Simulation summary

At the strained cells' levels (r2SCAN, without spin-orbit coupling) level, WMoO6 (Pc) (temperature: 900, bands: hse06, carriers: electrons, doping: 19) shows an electron DP constant of 3.2 eV.
At the strained cells' levels (r2SCAN, without spin-orbit coupling) level, sulvanite-type TaCu3Se4 shows an electron DP constant of 2.3 eV.